Mg3ZnTe4 (P-4m2); PET-OMat-S (machine-learned potential); volume of the conventional unit cell (8 atoms): 266.2 Å³; volume per atom: 33.28 Å³
trigonal H2SSeY2 (P-3m1); SCAN; cell volume: 95.14 Å³; number of formula units Z: 1